Compound  Theory  Result
Pnma Co2Si(001) on Fm-3m CaO(100)  r²SCAN+rVV10  shortest distance across the interface 1.79 Å; interface dipole barrier 2.54 eV
WSi2 (110)/Ga2Te5 (100)  r²SCAN+rVV10  shortest distance across the interface 2.59 Å; interface dipole barrier -1.25 eV
ScB12 (110)/GeS (001)  r²SCAN+rVV10  shortest distance across the interface 1.86 Å; interface dipole barrier 1.10 eV
TaP (001)/TaN (10-11) (P-62m)  r²SCAN+rVV10  shortest distance across the interface 2.04 Å; ΔΦ (TaP relative to TaN) 0.47 eV
Cu2O (110)/cubic ZnS (110)  r²SCAN+rVV10  shortest distance across the interface 2.00 Å
MoP (10-10)/CaSc2O4 (001)  r²SCAN+rVV10  shortest distance across the interface 1.67 Å; interface dipole barrier 2.08 eV
TiRe (100)/CoO (100)  r²SCAN+rVV10  shortest distance across the interface 1.92 Å; interface dipole barrier 0.17 eV
Ti3Se4 (10-10)/Ga2AsP (100) [zincblende (110)]  r²SCAN+rVV10  shortest distance across the interface 2.42 Å; interface dipole barrier -0.957 eV
ScAl3 (111)/Ge2ON2 (100)  r²SCAN+rVV10  shortest distance across the interface 1.90 Å; interface dipole barrier -2.93 eV
I41md TaP(001) on P63/mmc Ru(0001), fit 2  r²SCAN+rVV10  shortest distance across the interface 2.57 Å; ΔΦ (TaP relative to Ru) -0.695 eV
R-3c Ni3C(01-12) on P2/c MgWO4(010)  r²SCAN+rVV10  shortest distance across the interface 1.90 Å; interface dipole barrier 0.84 eV
R-3 Mo3Te4(11-20) on P-4m2 AlInP2(100) [zincblende (110)]  r²SCAN+rVV10  shortest distance across the interface 2.46 Å; interface dipole barrier 0.275 eV
MgAl2O4 (100)/FeP2 (101)  r²SCAN+rVV10  shortest distance across the interface 1.97 Å
Cu3TaSe4 (110)/BiFeO3 (11-20)  r²SCAN+rVV10  shortest distance across the interface 1.91 Å; interface dipole barrier -0.56 eV
In (101)/GaSb (110), coincidence cell 3  r²SCAN+rVV10  shortest distance across the interface 2.70 Å; interface dipole barrier -0.470 eV
LaRh (010)/BaSnO3 (110), coincidence cell 2  r²SCAN+rVV10  shortest distance across the interface 2.15 Å; interface dipole barrier -1.38 eV